Fe3Pb (P63/mmc) by EAM (force field) => unit cell volume (8 atoms) 128.0 Å³, volume per atom 15.99 Å³
Ba$_{2}$IrTaSe$_{6}$ (P$\bar{3}$m1, trigonal) by r2SCAN+rVV10 => unit cell volume (Z = 1) 259.4 Å³, volume per atom 25.94 Å³
W$_{2}$Ta$_{3}$Ni (P4/mmm, tetragonal) by PBEsol => unit cell volume (6 atoms) 94.46 Å³
CsK2P (Fm-3m) by MS2 => unit cell volume (Z = 4) 533.7 Å³
ScTiPd (P$\bar{6}$2m, hexagonal) by r2SCAN => unit cell volume 167.9 Å³, number of atoms in the cell 9
brownmillerite-type Sr$_{2}$FeScO$_{5}$ by r2SCAN+U => unit cell volume (36 atoms) 515.9 Å³, volume per atom 14.33 Å³
Bi$_{3}$(TeO$_{6}$)(BO$_{3}$) (P6$_{3}$, hexagonal) by vdW-DF2 => unit cell volume (28 atoms) 425.0 Å³
NiPt (R$\bar{3}$m, rhombohedral) by r2SCAN => unit cell volume (hexagonal axes) 159.6 Å³, number of formula units Z 6
MgIrPtB (Amm2) by r2SCAN => unit cell volume 105.2 Å³, number of atoms in the cell 8
Ge by PBEsol => unit cell volume 184.1 Å³, number of atoms in the cell 8
Ga$_{5}$P$_{2}$Sb$_{3}$ (Imm2, orthorhombic) by PET-OMat-S (machine-learned potential) => unit cell volume 520.4 Å³, number of formula units Z 2, volume per atom 26.02 Å³
FePtSe (P$\bar{3}$m1, trigonal) by rev-vdW-DF2 => unit cell volume (Z = 2) 104.2 Å³, volume per atom 17.37 Å³
HfZrS4 (Cmmm) by r2SCAN => unit cell volume 274.4 Å³, number of formula units Z 2
K$_{2}$CuAuI$_{6}$ (I4/mmm, tetragonal) by r2SCAN => unit cell volume 786.3 Å³, number of formula units Z 2
Nb$_{2}$Se$_{5}$ (I4/mmm, tetragonal) by SevenNet-l3i5 (machine-learned potential) => unit cell volume 596.5 Å³, number of atoms in the cell 14
TiSi (P63/mmc) by PBEsol => unit cell volume 65.64 Å³, number of atoms in the cell 4